{"compound": "rhombohedral BaTiO3", "system": "16 GPa", "method": "GGA-PBEsol", "elastic constant C33 [GPa]": 440.2, "elastic constant C44 [GPa]": 145.4, "Poisson's ratio (Hill average)": 0.256, "longitudinal speed of sound in a polycrystal [km/s]": 8.140, "transverse speed of sound in a polycrystal [km/s]": 4.660, "elastic Debye temperature [K]": 680.5, "expt.": "BaTiO3 (P4mm) at ambient pressure: longitudinal speed of sound = 5.47 km/s (ceramic, poled, along poling axis), transverse speed of sound = 3.03 km/s (293 K, sample density 5.5 g/cm3); BaTiO3 (tetragonal, P4mm) at ambient pressure: Poisson's ratio = 0.332 (polycrystal, 293 K, isotropic average from single-crystal data)"}
{"compound": "MoNi7", "space_group": "P-6m2", "method": "HSE", "elastic constant C33 [GPa]": 405.1, "elastic constant C44 [GPa]": 60.62, "Poisson's ratio (Hill average)": 0.342, "longitudinal speed of sound in a polycrystal [km/s]": 5.971, "transverse speed of sound in a polycrystal [km/s]": 2.929, "elastic Debye temperature [K]": 440.8}
{"compound": "CaMg2NP", "space_group": "P4/mmm", "method": "GGA-PBEsol", "elastic constant C33 [GPa]": 178.2, "elastic constant C44 [GPa]": 59.46, "Poisson's ratio (Hill average)": 0.174, "longitudinal speed of sound in a polycrystal [km/s]": 8.084, "transverse speed of sound in a polycrystal [km/s]": 5.080, "elastic Debye temperature [K]": 656.3}
{"compound": "Ti2GeC MAX phase", "space_group": "P6_3/mmc", "method": "revPBE+D3", "elastic constant C33 [GPa]": 335, "elastic constant C44 [GPa]": 147, "elastic constant C66 [GPa]": 119}
{"compound": "cubic perovskite TlMnCl3", "space_group": "Pm-3m", "method": "AM05", "elastic constant C33 [GPa]": 60.0, "elastic constant C44 [GPa]": 16.5, "elastic constant C66 [GPa]": 16.5}
{"compound": "Cs2CaMgSb2", "space_group": "P-4m2", "method": "GGA-PBEsol", "elastic constant C33 [GPa]": 28.17, "elastic constant C44 [GPa]": 6.85, "highest zone-centre vibration of the computed cell [cm⁻¹]": 214.5, "Poisson's ratio (Hill average)": 0.267, "longitudinal speed of sound in a polycrystal [km/s]": 2.857, "transverse speed of sound in a polycrystal [km/s]": 1.611}
{"compound": "NbRuN", "space_group": "P4/nmm", "method": "HSE", "elastic constant C33 [GPa]": 511.4, "elastic constant C44 [GPa]": 153.1, "Poisson's ratio (Hill average)": 0.259, "longitudinal speed of sound in a polycrystal [km/s]": 7.545, "transverse speed of sound in a polycrystal [km/s]": 4.303, "elastic Debye temperature [K]": 626.2}
{"compound": "TiBe12", "space_group": "I4/mmm", "method": "optB86b-vdW", "elastic constant C33 [GPa]": 301, "elastic constant C44 [GPa]": 126, "elastic constant C66 [GPa]": 116}